1. monoclinic AgPt(SO4)2 (space group C2/m, monoclinic): DFT-r2SCAN Néel temperature TN 10 K, magnetic ordering temperature in the mean-field approximation 24 K, paramagnetic Curie temperature θp -39 K, bandwidth of the spin-wave dispersion 16 meV, maximum magnon propagation speed 10 km s⁻¹, slowest spin-wave velocity vsw 1.4 km s⁻¹
2. Cs2Ag2MnCl6 (space group C2/m): r²SCAN+U+rVV10 Néel temperature TN 5.3 K, magnetic ordering temperature in the mean-field approximation 13 K, paramagnetic Curie temperature θp -19 K
3. orthorhombic CrTaO4 (space group Cmmm, orthorhombic): r²SCAN+U Néel temperature TN 26 K, magnetic ordering temperature in the mean-field approximation 42 K, paramagnetic Curie temperature θp -2.6 K, bandwidth of the spin-wave dispersion 13 meV, maximum magnon propagation speed 2.9 km s⁻¹, slowest spin-wave velocity vsw 1.6 km s⁻¹
4. tetragonal Ca2CuFeO3Se (space group P4/nmm, tetragonal): DFT-r2SCAN Néel temperature TN 452 K, magnetic ordering temperature in the mean-field approximation 1050 K, paramagnetic Curie temperature θp -1060 K, bandwidth of the spin-wave dispersion 114 meV, maximum magnon propagation speed 47 km s⁻¹
5. C14H28N4O18S2V2 (space group P-1): r²SCAN+rVV10 Néel temperature TN 0.40 K, magnetic ordering temperature in the mean-field approximation 4.2 K, paramagnetic Curie temperature θp -4.1 K
6. CoF3 (space group C222): r²SCAN+U Néel temperature TN 597 K, magnetic ordering temperature in the mean-field approximation 845 K, paramagnetic Curie temperature θp -906 K, bandwidth of the spin-wave dispersion 111 meV, maximum magnon propagation speed 37 km s⁻¹ [measured: CoF3 (rhombohedral): Néel temperature 460 K (G-type)]
7. tetragonal Tl3CoCl5 (space group I4/mcm, tetragonal): r²SCAN+U+rVV10 Néel temperature TN 5.0 K, magnetic ordering temperature in the mean-field approximation 6.5 K, paramagnetic Curie temperature θp -4.4 K, bandwidth of the spin-wave dispersion 1.2 meV, maximum magnon propagation speed 0.65 km s⁻¹
8. tetragonal Mg4MnTe4Se (space group I-4, tetragonal): r²SCAN+rVV10 Néel temperature TN 2.3 K, magnetic ordering temperature in the mean-field approximation 3.3 K, paramagnetic Curie temperature θp -4.8 K, bandwidth of the spin-wave dispersion 0.42 meV, maximum magnon propagation speed 0.32 km s⁻¹, slowest spin-wave velocity vsw 0.10 km s⁻¹